Q: What does r2SCAN+rVV10 give for ZrTeSe4 (space group C2/m, #12)?
A: The formation energy is -0.77 eV/atom.